Simulation summary

Task: estimate the MACE-MPA-0+D3(BJ) (machine-learned potential) result for ZrSe2O6 in P-3m1 (remark: without LO-TO splitting).
Answer: top optical phonon 917 cm-1

Q: What does r²SCAN give for ZrTiCSb in P-3m1?
A: The interband ε2 (0.5 eV) is 43, the interband ε2 (0.75 eV) is 39, the interband ε2 (1 eV) is 33, the interband ε2 (1.25 eV) is 31, the interband ε2 (1.5 eV) is 28 and the interband ε2 (2 eV) is 17.

Task: estimate the r²SCAN result for CaPd8Ga4 in I4/mmm.
Answer: quadrupole coupling size (Ga) 25.8 MHz and highest NQR line (Ga) 12.9 MHz

Task: estimate the HSE result for BeCdGe2As4 in I-4 ([001] axis strained uniaxially by +2%).
Answer: lowest optical phonon at the zone centre (negative if imaginary) 73.68 cm⁻¹